Calculated properties

DFT-r2SCAN run on cubic potassium antimonide finished: M_tot = 0.00 μB per formula unit
r2SCAN+rVV10 run on Lu2HfSnS6 [C2/m] finished: magnetic moment = 0.00 μB/formula unit
vdW-DF3-opt2 run on rock-salt tin(II) sulfide [Fm3̄m, cubic] finished: total spin moment = 0.00 μB/formula unit
r2SCAN+U run on KGdW2O8 [C2/c] (remark: the magnetic order is undecided) finished: total magnetic moment = 0.00 μB/formula unit
PW91 run on Ba2LiOsO6 [Fm-3m] (remark: doubtful: the smearing may have much effect on the result) finished: total magnetic moment = 0.00 μB per formula unit
r2SCAN+rVV10 run on Cu2Te3 [C2/m] finished: total magnetic moment = 0.00 μB per formula unit
r2SCAN+rVV10 run on Ag2HgSnSe3S [Cm] finished: total spin moment = 0.00 μB/formula unit
DFT-r2SCAN run on hexagonal CaRh₃Be₂ [P6/mmm, hexagonal] finished: net moment = 0.00 μB/formula unit
r2SCAN+rVV10 run on triclinic TmWO₃(PO₄) [P1̄, triclinic] (remark: 4f moments left out) finished: total spin moment per formula unit = 0.00 μB
DFT-r2SCAN run on monoclinic tungsten disilicide (WSi₂) [P2/m, monoclinic] finished: magnetic moment = 0.00 μB per formula unit
r2SCAN+rVV10 run on trigonal Rb₃K₃Sn₂O₃I₄ [P3̄m1, trigonal] finished: total spin moment = 0.00 μB per formula unit
DFT-r2SCAN run on PtAlNbO6 [P42nm] finished: total spin moment = 0.00 μB per formula unit
DFT (LDA) run on cubic magnesium manganite (remark: another spin order may be lower) finished: total magnetic moment = 4.33 μB per formula unit
HSE06+D3 run on monoclinic Be₃Te₈SeO₁₆F₁₂ [Pm, monoclinic] finished: magnetic moment = 0.00 μB per formula unit
TPSS run on monoclinic MgCuO₂ [Pm, monoclinic] (remark: another spin order may be lower) finished: magnetic moment = 0.81 μB/formula unit
r2SCAN+rVV10 run on ZnGaSnAs3 [P2221] finished: total magnetic moment per formula unit = 0.00 μB
r2SCAN+rVV10 run on triclinic Mn₄Fe(OH)₁₀F₉·2H₂O [P1, triclinic] finished: net magnetic moment = 5.00 μB/formula unit
rSCAN run on CrAu3 [Pm-3m] finished: total spin moment = 4.63 μB per formula unit
r2SCAN+U run on tetragonal MgMn₂F₆ [P4₂/mnm, tetragonal] finished: total magnetic moment per formula unit = 0.00 μB
DFT-PBEsol run on TiCo2Ag [P4/mmm] (remark: another spin order may be lower) finished: total magnetic moment = 0.80 μB per formula unit
DFT-r2SCAN run on anhydrite (calcium sulphate) [Cmcm, orthorhombic] finished: M_tot = 0.00 μB per formula unit
r2SCAN+D4 run on tetragonal LaBiOS₂ finished: net moment per formula unit = 0.00 μB
DFT-HSE06 run on trigonal Ho₂CN₂O₂ [P3̄m1, trigonal] (remark: other calculations of this phase find no net moment) finished: total spin moment = 8.00 μB/formula unit
r2SCAN+rVV10 run on NiTiO3 [R3c] finished: total spin moment per formula unit = 0.00 μB
DFT-r2SCAN run on tetragonal Zr₃Tc₂Hg [P4/mmm, tetragonal] finished: M_tot = 0.00 μB per formula unit
DFT-r2SCAN run on hexagonal AlZr₄N₃ [P6₃/mmc, hexagonal] finished: M_tot = 0.00 μB per formula unit
r2SCAN+D4 run on K2FeGe3Se8 [P21] (remark: in its own antiferromagnetic order) finished: total spin moment = 0.00 μB per formula unit
r2SCANh run on rhombohedral Mg₂OsH₆ [R3̄, rhombohedral] finished: net moment per formula unit = 0.00 μB
DFT-r2SCAN run on rhombohedral Ba₃AgVO₆ [R3̄c, rhombohedral] finished: total magnetic moment = 0.00 μB per formula unit
DFT-r2SCAN run on orthorhombic MgTl₂CrF₇ [Ima2, orthorhombic] (remark: another spin order may be lower) finished: magnetic moment = 3.00 μB/formula unit
DFT-r2SCAN run on hexagonal MgTi₂B₆ [P6/mmm, hexagonal] finished: magnetic moment = 0.00 μB/formula unit
optB86b-vdW run on cubic Mn₃SnC [Pm3̄m, cubic] (remark: other calculations of this phase find no net moment) finished: magnetic moment = 3.0 μB/formula unit